Calculated properties

We ran r2SCAN on NiRh4Ge2 in R-3m and found that its V/N is 14 Å3/atom.
We ran HSE06 on C13H20O6S in P-1 and found that its computed band-gap energy is 6.5 eV.